Calculated properties

Q: What does MACE-MPA-0 (machine-learned potential) give for AgCuIn2S2Te2 (C2)?
A: The K_0 is 45 GPa.

Task: estimate the r²SCAN result for Ba2Fe2OS2F2 (I4/mmm).
Answer: K_0 75 GPa

Task: estimate the PET-OMAD-S (machine-learned potential) result for HfNb4 (R-3m).
Answer: K_0 132 GPa

Q: What does r²SCAN give for Pt6AgSb (Fm-3m)?
A: The K_0 is 219 GPa.

Q: What does r²SCAN give for HfNiCuAl (F-43m)?
A: The K_0 is 162 GPa.

Q: What does r2SCAN+rVV10 give for C12H12CdI2N6 (P-1)?
A: The K_0 is 16 GPa.

Task: estimate the r²SCAN result for ZnAl2GeAs4 (Cmc21).
Answer: K_0 72 GPa

Task: estimate the r²SCAN result for Mn4Ni3CuAs4 (P-43m).
Answer: K_0 121 GPa

Task: estimate the r2SCAN+rVV10 result for K2SrCdSb2 (Pmc21).
Answer: K_0 27 GPa

Task: estimate the r2SCAN+rVV10 result for C12H11CdCl2N5O3 (P-1).
Answer: K_0 17 GPa

Q: What does r2SCAN+D4 give for BiZr4Te3 (P-6m2)?
A: The K_0 is 99 GPa.

Task: estimate the r²SCAN result for Ta3WRu2 (Imma).
Answer: K_0 270 GPa

Q: What does SevenNet-0 (machine-learned potential) give for ordered Hg0.6Zn0.4Se (R3m)?
A: The K_0 is 46 GPa.

Q: What does r²SCAN give for Sc2TiPd9 (P4/mmm)?
A: The K_0 is 170 GPa.

Task: estimate the r²SCAN result for La6C3F2 (C2/m).
Answer: K_0 65 GPa

Q: What does r²SCAN give for Ta4Ni3 (P6/mmm)?
A: The K_0 is 226 GPa.